DFT results

VNb4 (C2/m) by HSE (remark: doubtful: it relaxed to a cell whose proportions differ from the given one's by over 8%) → unit-cell volume 169.8 Å³, number of formula units Z 2
WPt5 (P4/mmm) by r²SCAN → cell volume (6 atoms) 92.17 Å³
YGe2TaO8 (I-4) by LDA → unit-cell volume 246.1 Å³, number of atoms in the cell 24
Ag16ScIn7B8S32 (I-4) by HSE → unit-cell volume (128 atoms) 2597 Å³
ScW2Re3B4 (Pmmm) by r²SCAN → conventional cell volume (Z = 1) 114.3 Å³
In5GaAl4P6Sb4 (Cm) by r²SCAN → volume of the conventional unit cell 1060 Å³, number of formula units Z 2
IrPt2Cu3 (P3m1) by SevenNet-0 (machine-learned potential) → unit cell volume 83.46 Å³, number of formula units Z 1
Ba2CuGe2O7 (P-421m) by MACE-MPA-0 (machine-learned potential) → volume of the unit cell 407.8 Å³, number of formula units Z 2
Ca4RhZn3 (Pmm2) by r²SCAN → cell volume V 200.6 Å³, number of formula units Z 1
Mn3NbFe2 (P4/mmm) by GGA-PBEsol → unit cell volume (6 atoms) 71.18 Å³
Cu2HgGeS2Te2 (C2) by r²SCAN → cell volume V 383.9 Å³, number of formula units Z 2
RbYHgBr6 (P-31c) by r2SCAN+rVV10 → volume of the unit cell 658.4 Å³, number of atoms in the cell 18, volume per atom 36.58 Å³
CsCr3Se3 (P63/m) by GGA-PBE → cell volume (14 atoms) 337.8 Å³
KCo3Al8O17 (R3m) by PBE+U → cell volume (hexagonal axes, 87 atoms) 949.2 Å³, volume per atom 10.91 Å³
Sc6In2N (Fm-3m) by PET-OMat-S (machine-learned potential) → unit cell volume 738.3 Å³, number of atoms in the cell 36
HfTcRhIn (F-43m) by r²SCAN → unit cell volume 269.1 Å³, number of atoms in the cell 16, volume per atom 16.82 Å³
LiAg2SbS4 (I-42m) by r²SCAN → unit-cell volume (Z = 2) 378.2 Å³
Hf3Zr2SnO2 (C2) by GGA-PBEsol → cell volume (Z = 2) 277.4 Å³
IrPd4Sb5 (C2/c) by r²SCAN → unit cell volume 816.4 Å³, number of formula units Z 4, volume per atom 20.41 Å³
Mn3FeSe4F4 (P3m1) by rev-vdW-DF2 → volume of the conventional unit cell 205.1 Å³, number of formula units Z 1
BaS3 (Aea2) by r2SCAN+rVV10 → volume of the unit cell (Z = 4) 445.0 Å³
Hf2V2CN3 (C2/m) by PET-OMAD-S (machine-learned potential) → unit cell volume 162.4 Å³, number of atoms in the cell 16, volume per atom 10.15 Å³
Li6UO6 (R-3m) by r2SCAN+D4 → volume of the unit cell (hexagonal axes) 442.4 Å³, number of atoms in the cell 39
beta-Ge3N4 by PET-OMat-S+D3(BJ) (machine-learned potential) → unit-cell volume (14 atoms) 174.9 Å³, volume per atom 12.49 Å³